- wurtzite GaN (P63mc), electrons: PBEsol on HSE06 bands density of states mass of all valleys at 300 K 0.20 m_e, effective density of states at 300 K 0.23 ×10¹⁹ per cm³, modelled Seebeck coefficient at 1e18 per cm3 at 300 K -260 μV/K, modelled highest power factor at 300 K 22 μW/(cm K²), electronic permittivity 5.20, static permittivity 9.8
- HfSe₃ (hafnium triselenide) (P2₁/m), valence-band holes: PBEsol on HSE06 bands + SOC density of states mass of all valleys at 300 K 0.90 m_e, effective density of states at 300 K 2.2 ×10¹⁹ per cm³, modelled Seebeck coefficient at 1e18 per cm3 at 300 K 440 μV/K, modelled highest power factor at 300 K 7.4 μW/(cm K²), electronic permittivity 9.40, static permittivity 13.2